Computed values

Rb₂NaFeH₆ (P3̄m1, trigonal) was studied in PBEsol+SOC (remark: another spin order may be lower), where its total magnetic moment per formula unit equals 1.00 μ_B.